Simulation summary

Formula; Space group; Functional; Elastic stiffness constant C46 [GPa]
monoclinic TlV5Se8 (thallium vanadium selenide); Cm, No. 8; r2SCAN; 11.0